{"formula": "IrSF", "sg": "P3m1", "xc": "r2SCAN+rVV10", "electron mass (in the ab plane) [m_e]": 2.0, "electron mass (along c) [m_e]": 1.5}
{"formula": "Ba₃MgGe₂", "sg": "#72", "xc": "r2SCAN", "electron mass (along c) [m_e]": 0.25, "electron mass (along a) [m_e]": 0.25, "electron mass (along b) [m_e]": 1.2}
{"formula": "K₅NaO₂Se", "sg": "#123", "xc": "r2SCAN+rVV10", "electron mass (in the ab plane) [m_e]": 0.56, "electron mass (along c) [m_e]": 0.50}
{"formula": "Na₂MnSc₂S₆", "sg": "#12", "xc": "r2SCAN", "electron mass (at 9° from [101]) [m_e]": 1.8, "electron mass (along b) [m_e]": 1.8, "electron mass (at 3° from [10−1]) [m_e]": 7.7}